Ba2Au3Sn4As (P-4m2), neutral Au self-interstitial (Au_{i}), 30-site supercell | DFT-PBEsol | N(E) within ~0.4 eV of EF: 0.349 states/eV per atom
strontium metatantalate (P4/mmm) | SOGGA | E_f: -3.02 eV per atom
PbOs(PO4)2 (C2/m) | DFT (r2SCAN) | P 3p electron count per atom (filled states): 1.0 | occupied P 3p band centre relative to the VBM: -7.32 eV | O 2p electron count per atom (filled states): 5.0 | occupied O 2p band centre relative to the VBM: -5.21 eV
Tl2CePuS4 (P2/m) | r2SCAN+rVV10 | maximum sphere-projected spin moment: 4.72 Bohr magnetons
Cs2H2FCl3 (Fmm2), [100] axis strained uniaxially by +2.4% | HSE06+BSE | Eb (lowest direct exciton): 1.022 eV | lowest bright exciton energy: 5.038 eV | refractive index n at 589 nm with electron-hole interaction: 1.681
VCoNiPt (Pmmm) | DFT (r2SCAN) | hyperbolic bandwidth: 0.00 eV | average interband contribution to Im(ε) in the 800–2500 nm range: 40
Tl2TaBr4Cl2 (C2/m) | r2SCAN+rVV10 | absolute value of the spin moment μS at the Ta site (SOC included): 0.50 Bohr magnetons
Ag2ZnGeTe4 (I-4) | r2SCAN + SOC | SOC-induced valence-band spin splitting: 9 meV | α (VB spin splitting): 0.42 eV Å | magnitude of the conduction-band spin splitting: 0.00 meV | conduction-band spin-splitting coefficient α: 0.13 eV Å
VZnGa (P63/mmc) | hybrid DFT (HSE06) | N(E) within ~0.2 eV of EF: 0.404 states/eV per atom | spin polarization near the Fermi level: -33.05 % | highest spin magnetic moment among all atomic sites: 2.186 Bohr magnetons
C16H13BrO (P-1) | r2SCAN+rVV10 | hole mass along an axis tilted 6° from [110]: 30 m₀ | hole mass along an axis tilted 10° from [1−10]: 37 m₀
V2Pd4Pt3 (C2/m) | DFT (r2SCAN) | modulus of rigidity (G): 85.7 GPa | Young's modulus of elasticity: 226 GPa | Poisson's ratio (μ): 0.32 | mass density: 14 g cm⁻³ | bulk modulus of elasticity: 208 GPa | universal anisotropy factor AU: 0.76
EuCl3 (P21/m), at 300 K | r2SCAN+rVV10 | third-order force as a percentage of the second-order force for classical thermal displacements: 22 | percentage of the inverse lifetime of heat-carrying phonons due to four-phonon collisions: 5 | percentage contribution of tunneling to thermal conductivity: 13